Calculated properties

Task: estimate the DFT-r2SCAN result for Nb6InGa [Pm-3].
Answer: conventional cell volume 143.3 Å³ and number of atoms in the cell 8

Task: estimate the SevenNet-l3i5 (machine-learned potential) result for TaNbCo10 [C2/m].
Answer: cell volume (24 atoms) 282.8 Å³

Task: estimate the MACE-MPA-0 (machine-learned potential) result for orthorhombic Cd2CuHgTe4 (cadmium copper mercury telluride) [Pmm2, No. 25].
Answer: unit-cell volume 273.0 Å³ and number of atoms in the cell 8

Q: What does PBE+D3(BJ) give for trigonal W2Se3Te [P3m1, No. 156]?
A: The unit-cell volume is 125.4 Å³, the number of formula units Z is 1 and the volume per atom is 20.89 Å³.

Q: What does PET-OMat-S+D3(BJ) (machine-learned potential) give for tetragonal Cu2InGaSe4 (copper indium gallium selenide) [I-4, No. 82]?
A: The volume of the conventional unit cell is 367.9 Å³ and the number of formula units Z is 2.

Task: estimate the DFT-r2SCAN result for Ir6Sn5B2 [P-62m].
Answer: unit cell volume 214.5 Å³, number of formula units Z 1 and volume per atom 16.50 Å³

Task: estimate the r2SCAN-L result for Co2STe [P-4m2].
Answer: unit-cell volume 71.20 Å³ and number of atoms in the cell 4

Task: estimate the optB88-vdW result for orthorhombic Li2BeGe (lithium beryllium germanide) [Imm2, No. 44].
Answer: cell volume (Z = 2) 100.1 Å³